Computed values

compound  space group  theory  remark  result
Gd2S3-type Y2O3  -  DFT-r2SCAN  -  unit cell volume 256.0 Å³; number of formula units Z 4
CaO2  Cmcm, #63  CHGNet 0.3.0 (machine-learned potential)  doubtful: it relaxed to a cell whose proportions differ from the given one's by over 8%  unit cell volume 176.9 Å³; number of atoms in the cell 12
Ca2Ge3O8  C2/m  r2SCANh  -  unit cell volume (26 atoms) 300.0 Å³
Sn2PbSi5  Cmm2, #35  SCAN  -  unit cell volume (Z = 2) 404.2 Å³
LaSi2  I4/mmm, #139  DFT-r2SCAN  -  unit cell volume (Z = 2) 156.6 Å³
SnGeSi4N8  Pm, #6  SevenNet-l3i5+D3(BJ) (machine-learned potential)  -  unit cell volume (14 atoms) 164.0 Å³; volume per atom 11.71 Å³
Cd6S4SeTe  P3m1, #156  Stillinger-Weber (force field)  -  unit cell volume 319.9 Å³; number of formula units Z 1
TaPt  Pmma  DFT-r2SCAN  -  unit cell volume (4 atoms) 64.94 Å³
ZrPSe  P4/nmm  r2SCAN+rVV10  -  unit cell volume 117.4 Å³; number of atoms in the cell 6
ferroelectric orthorhombic HfO2  -  DFT-PBE  -  unit cell volume 134.0 Å³; number of formula units Z 4
HfPdGe2  P4/mmm, #123  SevenNet-0 (machine-learned potential)  -  unit cell volume 67.45 Å³; number of formula units Z 1
NdPd3H4  P63/mmc, #194  r2SCAN+rVV10  -  unit cell volume 171.5 Å³; number of atoms in the cell 16